Calculated properties

## Ni2YZn4 (I4/mmm)
r2SCAN+rVV10 results
volume of the conventional unit cell: 200.0 Å³
number of atoms in the cell: 14
volume per atom: 14.28 Å³

## NbWCN (Pmm2)
PET-OMAD-S (machine-learned potential) results
cell volume: 42.21 Å³
number of atoms in the cell: 4

## ZnSiO3 (R3c)
PBEsol results
unit cell volume (hexagonal axes, 30 atoms): 253.2 Å³

## Al2SeSn (I-42d)
r²SCAN results
unit cell volume (Z = 4): 429.6 Å³
volume per atom: 26.85 Å³